DFT results

- HfZnN$_2$ (space group P3m1): r2SCAN+rVV10 unit-cell volume (Z = 1) 47.82 Å³
- TlCdCsP$_2$ (space group C2/m): PBEsol unit cell volume 615.5 Å³, number of formula units Z 4
- K4ZnP2 (space group R-3m): PET-OMat-S (machine-learned potential) unit cell volume (hexagonal axes) 734.2 Å³, number of atoms in the cell 21
- Sn$_3$Si$_2$ (space group Imma): SOGGA cell volume 557.2 Å³, number of formula units Z 4
- Ag$_4$PdNdAs$_2$ (space group P2$_1$/m): r2SCAN unit cell volume (16 atoms) 307.0 Å³
- MgY3N (space group Pm-3m): SCAN unit-cell volume (Z = 1) 115.2 Å³
- cubic GeTe (space group Fm-3m): LDA unit cell volume (Z = 4) 202.5 Å³
- Mo$_3$W$_4$Ta (space group Cmmm): PW91 volume of the unit cell (16 atoms) 259.8 Å³
- cubic perovskite barium titanate: PBE+U conventional cell volume (5 atoms) 65.67 Å³
- TiZnAg$_2$Te$_4$ (space group I$\bar{4}$): PBEsol unit cell volume (Z = 2) 474.8 Å³
- Ga$_2$CoFe$_3$Cr$_2$C$_2$ (space group Fmmm): SevenNet-0 (machine-learned potential) volume of the conventional unit cell 440.3 Å³, number of formula units Z 4, volume per atom 11.01 Å³
- PaNdN$_2$Se (space group I4mm): r2SCAN volume of the unit cell (Z = 2) 192.1 Å³, volume per atom 19.21 Å³
- SnSi$_3$O$_8$ (space group Pmmm): SevenNet-l3i5+D3(BJ) (machine-learned potential) volume of the unit cell 108.4 Å³, number of formula units Z 1
- V$_2$LiO$_4$ (space group P2/m): PBE unit cell volume 72.37 Å³, number of atoms in the cell 7
- MgRbSiSe3 (space group #8): r2SCAN+rVV10 conventional cell volume (Z = 4) 655.9 Å³
- Sn$_2$BaS$_3$ (space group I4/mmm): AM05 unit cell volume 328.8 Å³, number of formula units Z 2